1. P63/m PrBr3(10-10) on Pc Ag2ZnSiS4(010): r2SCAN+rVV10 work of separation 0.249 J/m², shortest distance across 3.13 Å, interface dipole -0.0337 eV
2. ordered BaSe0.25S0.75 (#10): r2SCAN+rVV10 isochoric specific heat at 298 K 0.266 J/(g K)
3. Bi2SeS2 (Immm): r2SCAN + spin-orbit coupling (remark: The undoped crystal's own electrons and holes change the coefficient by 10 μV/K or more up to 10¹⁹ per cm³ at 600 K and up to 10²⁰ at 900 K, and the second set's often at heavier doping and lower temperature too. Those values, of which some even have their sign reversed, hang on the gap, and on giving electrons and holes the same relaxation time. r2SCAN usually makes a gap too narrow. HSE06 gives these bands a gap of 0.41 eV) undoped Seebeck coefficient (c, 300 K) -124 μV/K, undoped Seebeck coefficient (c, 600 K) -183 μV/K, undoped Seebeck coefficient (c, 900 K) -187 μV/K
4. amorphous ZrO2, Ag on Zr's site, mean over sites: r2SCAN (remark: the same calculation in HSE06 failed its lab check; a learned potential made the glass) transition level above valence band (0/-1) 0.32 eV, transition level above valence band (-1/-2) 1.32 eV, transition level above valence band (-2/-3) 1.74 eV
5. Mg6Sn2Si (#71): HSE06 theoretical band gap 0.3 eV
6. Fe2(SeO3)3 (P63/m): HSE06 electronic permittivity 3.72, refractive index 1.93, birefringence 0.118, reflectance below the gap 0.100, electronic polarisability 22.8 Å³ per formula unit
7. Ca3CrN4 (#31): r2SCAN electrons per atom (filled shells, Cr 3d) 4.2, band centre from the valence band top (filled shells, Cr 3d) -3.20 eV, electrons per atom (filled shells, N 2p) 4.4, band centre from the valence band top (filled shells, N 2p) -1.90 eV
8. GdSeCl (#59): r2SCAN+rVV10 field gradient Vzz (Gd) -5.24 ×10²¹ V/m², field gradient's asymmetry (Gd) 0.07, quadrupole coupling size (Gd) 161 MHz, highest NQR line (Gd) 80.6 MHz, field gradient Vzz (Se) 1.90 ×10²¹ V/m², field gradient's asymmetry (Se) 0.86
9. C12H18N2S4 (#14): r2SCAN+rVV10 mean Bader charge (C) 0.12 e, mean Bader charge (H) 0.05 e, mean Bader charge (N) -1.27 e, mean Bader charge (S) 0.05 e
10. RbCu2I3 (#62): r2SCAN+rVV10 formation energy -0.7 eV per atom
11. K2FeNp3O12 (C2/m): r2SCAN sizes of spin moments (with spin-orbit coupling, Fe) 3.83 μB, net spin moment (with spin-orbit coupling) 6.85 μB per formula unit
12. NbSbF10 (P-1): r2SCAN+rVV10 electrons per atom (filled shells, F 2p) 5.5, band centre from the valence band top (filled shells, F 2p) -1.64 eV